DFT results

Compound	Space group	Theory	Remark	Result
Fe1 In1 Mn2	F-43m	GGA-PBEsol	not the ground state	net magnetic moment 7.01 μB per formula unit
HfP2Se7	Fmmm	r²SCAN+rVV10	-	magnetic moment 0.00 μB/formula unit
Al2 C3 N3 O3 Re1	R3	GGA-PBEsol	-	net moment 0.00 μB/formula unit
Al1 Au2 Ce1	Fm-3m	TASK	another spin order may be lower	magnetic moment per formula unit 0.80 μB
Ni2Cr2Ge2O9	P-3c1	HSE	-	total spin moment 0.00 μB/formula unit
Na2NiTiO4	P2/m	GGA-PBE	other calculations of this phase find no net moment	magnetic moment 2.0 μB/formula unit
Cr2 F1 O3	Amm2	PBE+U	-	total spin moment 5.00 μB per formula unit
Ag2 Mn3	I4/mmm	HSE	another spin order may be lower	net moment 13.19 μB/formula unit
Ba2 H6 Mg1	R-3m	r²SCAN+rVV10	-	net magnetic moment 0.00 μB per formula unit
Ir1 Mg1 Si1	Pnma	r²SCAN	-	total spin moment 0.00 μB per formula unit
VPt4Ge3	I4/mmm	SCAN	another spin order may be lower	net moment 2.04 μB/formula unit
Mn9SiGe2	P-3m1	PBEsol+SOC	another spin order may be lower	total spin moment 20.97 μB per formula unit